First-principles data

| compound | space group | functional | result |
|---|---|---|---|
| Al₂In₄N₃Sb₃ | P3m1, #156 | DFT-PBEsol | volume of the unit cell 242.4 Å³; number of atoms in the cell 12; volume per atom 20.20 Å³ |
| C₂GaMo₃ | P6₃/mmc, #194 | PET-OMAD-S (machine-learned potential) | cell volume 144.6 Å³; number of formula units Z 2 |
| H₄Mg₂Ni | Cmmm, #65 | PET-OMat-S (machine-learned potential) | unit cell volume 259.9 Å³; number of atoms in the cell 28 |
| Ni2Pt2GeSi3 | Pm | PET-OMat-S (machine-learned potential) | volume of the unit cell 113.8 Å³; number of formula units Z 1; volume per atom 14.22 Å³ |
| 1T-MoS₂ | - | r2SCAN+D4 | cell volume V (3 atoms) 53.91 Å³ |
| Heusler Cu₂InLu | Fm-3m, #225 | PET-MAD-S 1.6 (machine-learned potential) | cell volume V (Z = 4) 273.5 Å³ |
| AlCoNi₆ | P4/mmm, #123 | DFT-r2SCAN | unit cell volume 86.40 Å³; number of atoms in the cell 8 |
| I₆Li₂Te | R-3, #148 | optB88-vdW | cell volume V (hexagonal axes, 27 atoms) 978.5 Å³; volume per atom 36.24 Å³ |
| PtRhRu₂ | P4mm, #99 | DFT-r2SCAN | unit cell volume 55.97 Å³; number of formula units Z 1 |
| RhI3 | C2/m | r2SCAN+rVV10 | volume of the conventional unit cell (16 atoms) 520.8 Å³ |
| AlScSe₃SrTe | Aem2, #39 | DFT-r2SCAN | volume of the conventional unit cell (28 atoms) 836.3 Å³ |
| AgCa₄Mg₃Sr₄ | P1, #1 | DFT-r2SCAN | unit-cell volume 478.7 Å³; number of atoms in the cell 12 |
| InIr₃Mg₂Ru₃Sn₃ | Imm2, #44 | DFT-HSE06 | cell volume 377.0 Å³; number of formula units Z 2 |
| TiNbMo14 | Cmmm | MACE-MPA-0 (machine-learned potential) | volume of the unit cell (Z = 2) 508.1 Å³ |
| C₂Hf₂MgTa₂ | P3m1, #156 | DFT-r2SCAN | unit cell volume 1221 Å³; number of atoms in the cell 77; volume per atom 15.86 Å³ |
| Br₄Cs₂H₂Si | I4/mmm, #139 | r2SCAN+rVV10 | unit cell volume (Z = 2) 576.5 Å³; volume per atom 32.03 Å³ |
| ClCr₂CuSe₃ | Ima2, #46 | DFT-r2SCAN | volume of the unit cell (Z = 4) 565.3 Å³ |
| CCu₂Sc₂ | R-3m, #166 | DFT-r2SCAN | unit cell volume (hexagonal axes, Z = 3) 229.7 Å³ |
| NaCaMnO4 | Cmcm | r2SCAN+U | volume of the unit cell (Z = 4) 380.5 Å³ |
| TaTiC | P31m | r2SCAN+SOC | unit-cell volume 120.4 Å³; number of formula units Z 3 |
| LiBeAs | P4/nmm | DFT-r2SCAN | volume of the unit cell (6 atoms) 86.76 Å³ |
| BiGeSbTe₄ | I-4m2, #119 | PET-MAD-S 1.6 (machine-learned potential) | cell volume V (Z = 2) 460.7 Å³ |
| D019 MoCo3 | P63/mmc | DFT-PBE | unit cell volume 92.08 Å³; number of formula units Z 2 |
| CaCd₂O₆Te | R3, #146 | DFT-PBEsol | volume of the conventional unit cell (hexagonal axes, Z = 3) 394.8 Å³; volume per atom 13.16 Å³ |
| BaCs₄O₁₂U₃ | Im-3m, #229 | DFT-r2SCAN | conventional cell volume (40 atoms) 729.2 Å³ |
| Li₄O₄Si | P-42₁c, #114 | DFT-r2SCAN | unit cell volume (18 atoms) 165.2 Å³; volume per atom 9.180 Å³ |
| CrNbTa₂W₆ | Amm2, #38 | DFT-PBEsol | cell volume V 315.4 Å³; number of formula units Z 2 |
| Hf₂N₃Ti | P-3m1, #164 | PET-OMAD-S (machine-learned potential) | unit cell volume (6 atoms) 64.25 Å³ |
| CeNi₂Sn₂ | P4/nmm, #129 | DFT-r2SCAN | cell volume V 198.6 Å³; number of formula units Z 2 |
| β1-Ni₃Si | - | AM05 | unit cell volume 41.50 Å³; number of atoms in the cell 4; volume per atom 10.37 Å³ |
| BaIn₂ | Imma, #74 | DFT-HSE06 | volume of the unit cell 391.0 Å³; number of formula units Z 4; volume per atom 32.58 Å³ |
| CoPd₆Sb | P4/mmm, #123 | PET-OMat-S (machine-learned potential) | unit cell volume 124.3 Å³; number of formula units Z 1; volume per atom 15.53 Å³ |